Computed values

## Ga2Se3O9 (space group P63/m, no. 176)
r2SCAN results
EFG Vzz (Ga): -0.56 ×10²¹ V/m²
Ga quadrupolar asymmetry parameter ηQ: 0.00
Ga quadrupolar coupling constant CQ (absolute value): 2.30 MHz
highest-frequency Ga NQR line: 1.15 MHz
EFG Vzz (Se): -34.9 ×10²¹ V/m²
Se quadrupolar asymmetry parameter ηQ: 0.07

## Ga2PtIrSr (space group P4/nmm, no. 129)
r2SCAN results
EFG Vzz (Sr): -0.14 ×10²¹ V/m²
Sr quadrupolar asymmetry parameter ηQ: 0.00
Sr quadrupolar coupling constant CQ (absolute value): 1.04 MHz
highest-frequency Sr NQR line: 0.174 MHz

## Na2Mg(SeO4)2·2H2O (space group P-1, no. 2)
r2SCAN results
EFG Vzz (Na): -0.96 ×10²¹ V/m²
Na quadrupolar asymmetry parameter ηQ: 0.54
Na quadrupolar coupling constant CQ (absolute value): 2.42 MHz
highest-frequency Na NQR line: 1.27 MHz
EFG Vzz (Mg): -1.39 ×10²¹ V/m²
Mg quadrupolar asymmetry parameter ηQ: 0.55

## KCsHI3 (space group Cmcm, no. 63)
r2SCAN+rVV10 results
EFG Vzz (Cs): 4.68 ×10²¹ V/m²
Cs quadrupolar asymmetry parameter ηQ: 0.46
Cs quadrupolar coupling constant CQ (absolute value): 0.389 MHz
highest-frequency Cs NQR line: 0.081 MHz
EFG Vzz (K): -2.39 ×10²¹ V/m²
K quadrupolar asymmetry parameter ηQ: 0.20

## Rh2YLaGe4 (space group Immm, no. 71)
r2SCAN results
EFG Vzz (Rh): -6.97 ×10²¹ V/m²
Rh quadrupolar asymmetry parameter ηQ: 0.72

## V2MoB2 (space group P4/mbm)
r2SCAN results
EFG Vzz (V): -1.67 ×10²¹ V/m²
V quadrupolar asymmetry parameter ηQ: 0.13
V quadrupolar coupling constant CQ (absolute value): 2.10 MHz
highest-frequency V NQR line: 0.450 MHz
EFG Vzz (Mo): 1.92 ×10²¹ V/m²
Mo quadrupolar asymmetry parameter ηQ: 0.00

## BiCe3K4Se8 (space group R-3m, no. 166)
r2SCAN+rVV10 results
EFG Vzz (Bi): -6.37 ×10²¹ V/m²
Bi quadrupolar asymmetry parameter ηQ: 0.00
Bi quadrupolar coupling constant CQ (absolute value): 65.0 MHz
highest-frequency Bi NQR line: 10.8 MHz

## SnMn6CrN2 (space group P4/mmm, no. 123)
r2SCAN results
EFG Vzz (Cr): -5.49 ×10²¹ V/m²
Cr quadrupolar asymmetry parameter ηQ: 0.76
Cr quadrupolar coupling constant CQ (absolute value): 19.9 MHz
highest-frequency Cr NQR line: 10.9 MHz
EFG Vzz (Sn): -5.97 ×10²¹ V/m²
Sn quadrupolar asymmetry parameter ηQ: 0.59

## SnZnCu2Se3S (space group P1, no. 1)
r2SCAN results
EFG Vzz (S): 9.90 ×10²¹ V/m²
S quadrupolar asymmetry parameter ηQ: 0.32
S quadrupolar coupling constant CQ (absolute value): 16.6 MHz
highest-frequency S NQR line: 8.45 MHz

## SnIn2Tl2I6 (space group C2/m, no. 12)
r2SCAN+rVV10 results
EFG Vzz (Sn): 1.04 ×10²¹ V/m²
Sn quadrupolar asymmetry parameter ηQ: 0.49

## SnScSr2O6 (space group Fm-3m, no. 225)
r2SCAN results
EFG Vzz (Sr): 0.00 ×10²¹ V/m²
EFG Vzz (Sc): 0.00 ×10²¹ V/m²
EFG Vzz (Sn): 0.00 ×10²¹ V/m²
EFG Vzz (O): 1.25 ×10²¹ V/m²
O quadrupolar asymmetry parameter ηQ: 0.00
O quadrupolar coupling constant CQ (absolute value): 0.773 MHz

## AuZrHf2N (space group P4/mmm, no. 123)
r2SCAN results
EFG Vzz (Zr): -13.4 ×10²¹ V/m²
Zr quadrupolar asymmetry parameter ηQ: 0.00

## Zn9IrRh2 (space group P-1, no. 2)
r2SCAN results
EFG Vzz (Rh): -5.13 ×10²¹ V/m²
Rh quadrupolar asymmetry parameter ηQ: 0.04

## ordered PdSn0.5Ge0.5 (space group P21/m, no. 11)
r2SCAN results
EFG Vzz (Sn): -8.43 ×10²¹ V/m²
Sn quadrupolar asymmetry parameter ηQ: 0.45
EFG Vzz (Ge): -5.56 ×10²¹ V/m²
Ge quadrupolar asymmetry parameter ηQ: 0.80
Ge quadrupolar coupling constant CQ (absolute value): 26.4 MHz
highest-frequency Ge NQR line: 4.16 MHz

## Ga2NbZr2 (space group P4/mbm, no. 127)
r2SCAN results
EFG Vzz (Zr): 2.01 ×10²¹ V/m²
Zr quadrupolar asymmetry parameter ηQ: 0.02
Zr quadrupolar coupling constant CQ (absolute value): 8.55 MHz
highest-frequency Zr NQR line: 2.56 MHz
EFG Vzz (Nb): 7.35 ×10²¹ V/m²
Nb quadrupolar asymmetry parameter ηQ: 0.00

## SnHf2Na2Te6 (space group C2/m, no. 12)
r2SCAN+rVV10 results
EFG Vzz (Na): -0.059 ×10²¹ V/m²
Na quadrupolar asymmetry parameter ηQ: 0.49
Na quadrupolar coupling constant CQ (absolute value): 0.149 MHz
highest-frequency Na NQR line: 0.078 MHz
EFG Vzz (Hf): -2.33 ×10²¹ V/m²
Hf quadrupolar asymmetry parameter ηQ: 0.50

## TlCuSc2S4 (space group Cmcm)
r2SCAN results
EFG Vzz (Sc): 0.63 ×10²¹ V/m²
Sc quadrupolar asymmetry parameter ηQ: 0.73
Sc quadrupolar coupling constant CQ (absolute value): 3.37 MHz
highest-frequency Sc NQR line: 0.682 MHz

## AuAgPd3Sr (space group P-6m2, no. 187)
r2SCAN results
EFG Vzz (Sr): 4.24 ×10²¹ V/m²
Sr quadrupolar asymmetry parameter ηQ: 0.00
Sr quadrupolar coupling constant CQ (absolute value): 31.3 MHz
highest-frequency Sr NQR line: 5.21 MHz
EFG Vzz (Pd): 6.41 ×10²¹ V/m²
Pd quadrupolar asymmetry parameter ηQ: 0.69

## FeCaOS (space group P63mc, no. 186)
r2SCAN results
EFG Vzz (Ca): 3.87 ×10²¹ V/m²
Ca quadrupolar asymmetry parameter ηQ: 0.04
Ca quadrupolar coupling constant CQ (absolute value): 3.82 MHz
highest-frequency Ca NQR line: 0.818 MHz
EFG Vzz (Fe): 9.67 ×10²¹ V/m²
Fe quadrupolar asymmetry parameter ηQ: 0.86

## CrFeSr2O6 (space group P1, no. 1)
r2SCAN+U results
EFG Vzz (Fe): 3.05 ×10²¹ V/m²
Fe quadrupolar asymmetry parameter ηQ: 0.17
EFG Vzz (Cr): 5.13 ×10²¹ V/m²
Cr quadrupolar asymmetry parameter ηQ: 0.20
Cr quadrupolar coupling constant CQ (absolute value): 18.6 MHz
highest-frequency Cr NQR line: 9.36 MHz

## HfGeO4 (space group I41/amd)
r2SCAN results
EFG Vzz (Hf): 19.8 ×10²¹ V/m²
Hf quadrupolar asymmetry parameter ηQ: 0.00
Hf quadrupolar coupling constant CQ (absolute value): 1611 MHz
highest-frequency Hf NQR line: 345 MHz
EFG Vzz (Ge): -7.09 ×10²¹ V/m²
Ge quadrupolar asymmetry parameter ηQ: 0.00

## Na4CoTeO6 (space group P2/c)
r2SCAN+U results
EFG Vzz (Co): 10.5 ×10²¹ V/m²
Co quadrupolar asymmetry parameter ηQ: 0.61
Co quadrupolar coupling constant CQ (absolute value): 106 MHz
highest-frequency Co NQR line: 21.9 MHz
EFG Vzz (Te): 0.79 ×10²¹ V/m²
Te quadrupolar asymmetry parameter ηQ: 0.75

## HgFr2PoS (space group P21/m, no. 11)
r2SCAN+rVV10 results
EFG Vzz (Po): -75.2 ×10²¹ V/m²
Po quadrupolar asymmetry parameter ηQ: 0.99
EFG Vzz (S): 14.9 ×10²¹ V/m²
S quadrupolar asymmetry parameter ηQ: 0.24
S quadrupolar coupling constant CQ (absolute value): 25.0 MHz
highest-frequency S NQR line: 12.6 MHz

## MnCu2Te4 (space group Imma, no. 74)
r2SCAN results
EFG Vzz (Mn): -0.17 ×10²¹ V/m²
Mn quadrupolar asymmetry parameter ηQ: 0.98
Mn quadrupolar coupling constant CQ (absolute value): 1.36 MHz
highest-frequency Mn NQR line: 0.360 MHz